r²SCAN+U gives the magnesium vanadium oxide MgV4O5 (I4/m) a maximal altermagnetic spin-splitting energy of 0.47 eV and an avg. altermagnetic splitting ΔE_avg of 0.104 eV.
r2SCAN gives Ba4 F1 Mn2 O10 Sb1 Sc1 (I4_1md) a maximal altermagnetic spin-splitting energy of 0.68 eV, an avg. altermagnetic splitting ΔE_avg of 0.271 eV and an altermagnetic (AM) stabilisation energy ΔE = min(E_non-AM) − min(E_AM) of 6.1 meV per magnetic atom.